We ran r2SCAN on Ru4PdAl5 (P4/mmm) and found that its reflectance (450 nm) is 40 %, its reflectance (550 nm) is 34 %, its reflectance (633 nm) is 44 % and its reflectance (650 nm) is 47 %.
When tetragonal Cu4Ge3InLa2 (P-4m2) is calculated with r2SCAN, the reflectance (450 nm) is 47 %, the reflectance (550 nm) is 50 %, the reflectance (633 nm) is 50 % and the reflectance (650 nm) is 49 %.
When tetragonal AlCa2La (P4mm) is calculated with r2SCAN, the reflectance (450 nm) is 60 %, the reflectance (550 nm) is 54 %, the reflectance (633 nm) is 65 % and the reflectance (650 nm) is 66 %.
When Ca2Pt4AlSn3 (P-4m2) is calculated with r2SCAN, the reflectance (450 nm) is 48 %, the reflectance (550 nm) is 56 %, the reflectance (633 nm) is 66 % and the reflectance (650 nm) is 67 %.
When La2Pt3Ge (Pmm2) is calculated with r2SCAN, the reflectance (450 nm) is 43 %, the reflectance (550 nm) is 48 %, the reflectance (633 nm) is 52 % and the reflectance (650 nm) is 52 %.
We ran r2SCAN on orthorhombic AsCu5Ni6 (Immm) and found that its reflectance (450 nm) is 53 %, its reflectance (550 nm) is 60 %, its reflectance (633 nm) is 63 % and its reflectance (650 nm) is 63 %.
When tetragonal Ag4GaSc5 (P4/mmm) is calculated with r2SCAN, the reflectance (450 nm) is 40 %, the reflectance (550 nm) is 40 %, the reflectance (633 nm) is 49 % and the reflectance (650 nm) is 50 %.
We ran r2SCAN on monoclinic GaMgZn (C2/m) and found that its reflectance (450 nm) is 77 %, its reflectance (550 nm) is 73 %, its reflectance (633 nm) is 70 % and its reflectance (650 nm) is 69 %.
We ran r2SCAN on tetragonal Au2RhSc (I4/mmm) and found that its reflectance (450 nm) is 50 %, its reflectance (550 nm) is 53 %, its reflectance (633 nm) is 50 % and its reflectance (650 nm) is 50 %.
When tetragonal IrNdSi3 (I4mm) is calculated with r2SCAN, the reflectance (450 nm) is 51 %, the reflectance (550 nm) is 53 %, the reflectance (633 nm) is 55 % and the reflectance (650 nm) is 56 %.
We ran r2SCAN on tetragonal CaLa2Sn9 (P4/mmm) and found that its reflectance (450 nm) is 69 %, its reflectance (550 nm) is 74 %, its reflectance (633 nm) is 77 % and its reflectance (650 nm) is 77 %.
When hexagonal Al6Sr5 (P-6m2) is calculated with r2SCAN, the reflectance (450 nm) is 49 %, the reflectance (550 nm) is 52 %, the reflectance (633 nm) is 52 % and the reflectance (650 nm) is 52 %.
We ran r2SCAN on CaPd2AsP (I4/mmm) and found that its reflectance (450 nm) is 41 %, its reflectance (550 nm) is 49 %, its reflectance (633 nm) is 56 % and its reflectance (650 nm) is 58 %.
We ran r2SCAN+rVV10 on cubic AgSe4Sn2 (Fd-3m) and found that its reflectance (450 nm) is 31 %, its reflectance (550 nm) is 30 %, its reflectance (633 nm) is 26 % and its reflectance (650 nm) is 26 %.
We ran r2SCAN on orthorhombic BaPd3Sn (Imma) and found that its reflectance (450 nm) is 56 %, its reflectance (550 nm) is 51 %, its reflectance (633 nm) is 48 % and its reflectance (650 nm) is 49 %.
We ran r2SCAN on orthorhombic AuCu6Pt5 (Cmmm) and found that its reflectance (450 nm) is 57 %, its reflectance (550 nm) is 57 %, its reflectance (633 nm) is 65 % and its reflectance (650 nm) is 65 %.
We ran r2SCAN on rhombohedral Hf3Rh4 (R-3) and found that its reflectance (450 nm) is 45 %, its reflectance (550 nm) is 46 %, its reflectance (633 nm) is 52 % and its reflectance (650 nm) is 52 %.
When monoclinic NPS2Y4 (P2/m) is calculated with r2SCAN, the reflectance (450 nm) is 19 %, the reflectance (550 nm) is 10 %, the reflectance (633 nm) is 30 % and the reflectance (650 nm) is 34 %.
We ran r2SCAN on rhombohedral Pd2Pt7Sr3 (R-3m) and found that its reflectance (450 nm) is 56 %, its reflectance (550 nm) is 63 %, its reflectance (633 nm) is 64 % and its reflectance (650 nm) is 64 %.
We ran r2SCAN on orthorhombic Fe2Ni (Cmcm) and found that its reflectance (450 nm) is 56 %, its reflectance (550 nm) is 59 %, its reflectance (633 nm) is 57 % and its reflectance (650 nm) is 58 %.
When HoB6 (Pm-3m) is calculated with r2SCAN, the reflectance (450 nm) is 25 %, the reflectance (550 nm) is 13 %, the reflectance (633 nm) is 15 % and the reflectance (650 nm) is 36 %.
We ran r2SCAN on orthorhombic Au3MgZn4 (Immm) and found that its reflectance (450 nm) is 72 %, its reflectance (550 nm) is 76 %, its reflectance (633 nm) is 81 % and its reflectance (650 nm) is 82 %.
We ran r2SCAN on MgAg6Ga (P4/mmm) and found that its reflectance (450 nm) is 66 %, its reflectance (550 nm) is 78 %, its reflectance (633 nm) is 83 % and its reflectance (650 nm) is 83 %.
We ran r2SCAN on monoclinic AlGe2Sr2 (C2/m) and found that its reflectance (450 nm) is 43 %, its reflectance (550 nm) is 42 %, its reflectance (633 nm) is 40 % and its reflectance (650 nm) is 39 %.
We ran r2SCAN+rVV10 on monoclinic O2S2Sb3 (C2/m) and found that its reflectance (450 nm) is 40 %, its reflectance (550 nm) is 30 %, its reflectance (633 nm) is 29 % and its reflectance (650 nm) is 29 %.
We ran r2SCAN on monoclinic BMgPt3 (C2) and found that its reflectance (450 nm) is 51 %, its reflectance (550 nm) is 53 %, its reflectance (633 nm) is 58 % and its reflectance (650 nm) is 58 %.
When Hf2TaRh (P4/mmm) is calculated with r2SCAN, the reflectance (450 nm) is 45 %, the reflectance (550 nm) is 57 %, the reflectance (633 nm) is 61 % and the reflectance (650 nm) is 62 %.
When orthorhombic ordered SrMg0.5Zn0.5Cu (Ibam) is calculated with r2SCAN, the reflectance (450 nm) is 60 %, the reflectance (550 nm) is 75 %, the reflectance (633 nm) is 72 % and the reflectance (650 nm) is 71 %.
We ran r2SCAN on tetragonal AlPt2Si (P4mm) and found that its reflectance (450 nm) is 44 %, its reflectance (550 nm) is 45 %, its reflectance (633 nm) is 42 % and its reflectance (650 nm) is 45 %.
When tetragonal NiPtZr4 (I422) is calculated with r2SCAN, the reflectance (450 nm) is 55 %, the reflectance (550 nm) is 59 %, the reflectance (633 nm) is 62 % and the reflectance (650 nm) is 63 %.
When tetragonal InIr4MgSc2 (P4/mmm) is calculated with r2SCAN, the reflectance (450 nm) is 44 %, the reflectance (550 nm) is 53 %, the reflectance (633 nm) is 64 % and the reflectance (650 nm) is 65 %.
We ran r2SCAN on orthorhombic AlAu3La3Mg2 (Amm2) and found that its reflectance (450 nm) is 55 %, its reflectance (550 nm) is 61 %, its reflectance (633 nm) is 61 % and its reflectance (650 nm) is 61 %.